compound	theory	electron barrier from the lower sheet into the upper [eV]
WS2 on GeH	r2SCAN+rVV10 with HSE06 band edges	-0.655
W<sub>0.75</sub>Mo<sub>0.25</sub>Te<sub>2</sub>/WS<sub>2</sub> heterobilayer	r2SCAN+rVV10 with HSE06 band edges	0.186